Calculated properties

HSE06 gives Mg2CdAg3Cu2 [C222] a volume of the unit cell of 270.8 Å³, a number of atoms in the cell of 16 and a volume per atom of 16.92 Å³. r2SCAN gives RbPt3Hg5 [P6/mmm, #191] a volume of the unit cell of 207.8 Å³ and a number of atoms in the cell of 9. MACE-MPA-0 (machine-learned potential) predicts that Ba2Sn2O5S [Pmmm] has a volume of the unit cell of 167.2 Å³ and a number of formula units Z of 1. SevenNet-l3i5 (machine-learned potential) predicts that BaPtN [P42/mmc, #131] has a volume of the unit cell of 125.2 Å³, a number of formula units Z of 2 and a volume per atom of 20.87 Å³. HSE06 predicts that AgZn2InTe4 [I-4, #82] has a volume of the unit cell (Z = 2) of 502.7 Å³. r2SCAN gives Y2Ni2Te [P-6m2, #187] a volume of the unit cell (Z = 1) of 111.1 Å³. PET-OMat-S (machine-learned potential) predicts that RhSi2 [Fm-3m, #225] has a volume of the unit cell (12 atoms) of 183.6 Å³ and a volume per atom of 15.30 Å³. r2SCAN gives SrLa4In5 [P4/mmm, #123] a volume of the unit cell (Z = 1) of 315.0 Å³. PBEsol predicts that BaSrSnS4 [Ama2] has a volume of the unit cell of 776.9 Å³, a number of formula units Z of 4 and a volume per atom of 27.75 Å³. r2SCAN gives Nb2Ni [I4/mcm, #140] a volume of the unit cell (Z = 4) of 186.8 Å³ and a volume per atom of 15.57 Å³. PBE gives Li2NdIn [Fm-3m] (remark: not the ground state) a volume of the unit cell of 354.6 Å³, a number of formula units Z of 4 and a volume per atom of 22.16 Å³. r2SCAN predicts that Sr2Mg5Ag5 [Pmmm] has a volume of the unit cell (Z = 1) of 282.0 Å³. PBEsol gives Al2CS [R-3m, #166] a volume of the unit cell (hexagonal axes) of 143.8 Å³ and a number of atoms in the cell of 12. MS-B86bl gives Ba2SrCdS4 [P2/m, #10] a volume of the unit cell of 232.0 Å³ and a number of formula units Z of 1. r2SCAN+rVV10 predicts that InOF [Pmn21] has a volume of the unit cell (Z = 2) of 80.88 Å³. HSE06 predicts that SrPtP [P-6m2] has a volume of the unit cell of 65.72 Å³, a number of atoms in the cell of 3 and a volume per atom of 21.91 Å³.